{"formula": "La2Fe3Sn5", "sg": "C2/m, no. 12", "xc": "DFT (r2SCAN)", "mean Bader charge (La) [e]": 1.42, "mean Bader charge (Fe) [e]": -0.10, "mean Bader charge (Sn) [e]": -0.51}
{"formula": "Ti4MnBi2", "sg": "I4/mcm, no. 140", "xc": "DFT (r2SCAN)", "net magnetic moment [μB/atom]": 0.1}
{"formula": "ZnTiSb2O6", "sg": "P1", "xc": "DFT (r2SCAN)", "remark": "signs depend on the cell's orientation", "electrons' part of the Pockels coefficient (r11) [pm/V]": 1.52, "electrons' part of the Pockels coefficient (r51) [pm/V]": 0.83, "electrons' part of the Pockels coefficient (r21) [pm/V]": -0.15, "electrons' part of the Pockels coefficient (r22) [pm/V]": -0.55, "electrons' part of the Pockels coefficient (r61) [pm/V]": -0.36, "electrons' part of the Pockels coefficient (r13) [pm/V]": 0.70}
{"formula": "C8HCsN4O2", "sg": "P-1, no. 2", "xc": "r²SCAN+rVV10 and r²SCAN", "strongest infrared line [cm-1]": 3173, "strongest infrared line's intensity [km/mol]": 3122, "total infrared intensity [km/mol]": 9803, "highest polar longitudinal frequency [cm-1]": 3205}
{"formula": "CaMn3Si2O8", "sg": "Pmn2_1, no. 31", "xc": "r²SCAN+U", "density [g/cm³]": 3.77, "energy above competing phases [meV/atom]": 3}
{"formula": "ReB3", "sg": "R-3m, no. 166", "xc": "r²SCAN+SOC", "volume [Å³/atom]": 9}
{"formula": "Y2Ni4In3", "sg": "Cmce", "xc": "DFT (r2SCAN)", "unscreened plasma energy of free electrons [eV]": 3.10, "least unscreened plasma energy over polarisations [eV]": 2.90, "lowest plasmon [eV]": 13.15, "plasmonic quality −ε1/ε2 at 633 nm": 0.18, "sunlight absorbed by an opaque piece [%]": 41, "daylight through a 10 nm film [%]": 30}
{"formula": "Ga4SbN3", "sg": "P63mc", "xc": "DFT (r2SCAN)", "bulk modulus [GPa]": 117}
{"formula": "K2NpTiO6", "sg": "Fm-3m", "xc": "DFT (r2SCAN)", "electron density of states mass [m_e]": 6.9, "effective density of conduction states at 300 K [per cm³]": 4.6e+20, "distance to the next conduction band of its spin [eV]": 0.00, "hole density of states mass [m_e]": 42, "effective density of valence states at 300 K [per cm³]": 6.7e+21, "distance to the next valence band of its spin [eV]": 0.27}
{"formula": "PbS(100) on top of hexagonal MoTe2(0001)", "xc": "r²SCAN+rVV10", "work of separation [J/m²]": 0.40, "shortest distance across [Å]": 3.73, "interface dipole [eV]": -0.10}
{"formula": "Ba3MnThS6", "sg": "R-3c, no. 167", "xc": "r²SCAN+rVV10", "hole mass (in the ab plane) [m_e]": 2.8, "hole mass (along c) [m_e]": 2.9}
{"formula": "Sc2IrCuGa4", "sg": "Amm2, no. 38", "xc": "DFT (r2SCAN)", "nearest neighbours (Cu–Ga) [Å]": 2.49, "nearest neighbours (Ir–Ga) [Å]": 2.54, "nearest neighbours (Sc–Cu) [Å]": 2.76, "nearest neighbours (Sc–Ir) [Å]": 2.78}
{"formula": "C26H34N2O4S4", "sg": "P-1, no. 2", "xc": "r²SCAN+rVV10", "mean Bader basin volume (C) [Å³]": 9.2, "mean Bader basin volume (H) [Å³]": 6.4, "mean Bader basin volume (O) [Å³]": 15.9, "mean Bader basin volume (N) [Å³]": 12.1, "mean Bader basin volume (S) [Å³]": 22.2}
{"formula": "Ba2YCr2F11", "sg": "P3_2, no. 145", "xc": "r²SCAN+U", "shear modulus [GPa]": 23.0, "Young's modulus [GPa]": 61.3, "Poisson ratio": 0.33, "density [g/cm³]": 4.79, "hydrostatic bulk modulus [GPa]": 61.7, "universal anisotropy index": 0.10}
{"formula": "In5P3Sb2", "sg": "C2", "xc": "DFT (r2SCAN)", "formation energy [eV/atom]": -0.3}
{"formula": "Ba3Nb2SnO9", "sg": "P-3m1", "case": "+1% biaxial strain in the (10-10) plane", "xc": "PBEsol+DMFT", "largest lasting moment of a d shell in the paramagnet [μB]": 0.410, "largest instantaneous moment of a d shell [μB]": 1.505, "mass enhancement of the quasiparticles": 1.432}
{"formula": "Pd5Ge", "sg": "C2/m, no. 12", "xc": "DFT (r2SCAN)", "volume [Å³/atom]": 15}
{"formula": "Sc5PTe5", "sg": "C2/m, no. 12", "xc": "r²SCAN+rVV10", "electrons per atom (filled shells, Sc 3d)": 1.8, "band centre from the Fermi level (filled shells, Sc 3d) [eV]": -2.98, "electrons per atom (filled shells, P 3p)": 4.1, "band centre from the Fermi level (filled shells, P 3p) [eV]": -3.48, "electrons per atom (filled shells, Te 5s)": 1.7, "band centre from the Fermi level (filled shells, Te 5s) [eV]": -11.99}
{"formula": "AgSe2O5", "sg": "C2/c", "xc": "r²SCAN+D3(BJ)", "mean distance from Ag to its 4 nearest neighbours [Å]": 2.135}
{"formula": "theta-Al2O3", "sg": "C2/m, no. 12", "case": "Si–N complex (SiAl–NO)", "xc": "hybrid DFT (HSE06)", "binding energy (positive if they attract) (N_O(+1) + Si_Al(+1) → N_O–Si_Al(+2)) [eV]": -0.52, "binding energy (positive if they attract) (N_O(0) + Si_Al(+1) → N_O–Si_Al(+1)) [eV]": 0.30, "binding energy (positive if they attract) (N_O(-1) + Si_Al(+1) → N_O–Si_Al(0)) [eV]": 1.31}
{"formula": "Cu2CdGeTeSe3", "sg": "Cm, no. 8", "case": "substitutional F on the Se site (FSe), site 2a at 0.89 0 0.75, in the growth that favours it most", "xc": "r²SCAN+rVV10 with HSE06 band edges", "formation energy with Fermi level in mid gap [eV]": 1.45}
{"formula": "NaRaRhF6", "sg": "P312, no. 149", "xc": "DFT (r2SCAN)", "formation energy [eV/atom]": -2.9}
{"formula": "Ba3ScTe5", "sg": "P6_3/mcm, no. 193", "xc": "HSE06 + SOC", "undoped conductivity over relaxation time (a, 300 K) [×10¹⁸ per Ω m s]": 0.21, "undoped conductivity over relaxation time (a, 600 K) [×10¹⁸ per Ω m s]": 0.29, "undoped conductivity over relaxation time (a, 900 K) [×10¹⁸ per Ω m s]": 0.33, "undoped conductivity over relaxation time (c, 300 K) [×10¹⁸ per Ω m s]": 460, "undoped conductivity over relaxation time (c, 600 K) [×10¹⁸ per Ω m s]": 460, "undoped conductivity over relaxation time (c, 900 K) [×10¹⁸ per Ω m s]": 450}
{"formula": "YMoN3", "sg": "Ama2", "xc": "DFT (r2SCAN)", "nearest neighbours (Mo–N) [Å]": 1.78, "nearest neighbours (Y–N) [Å]": 2.32}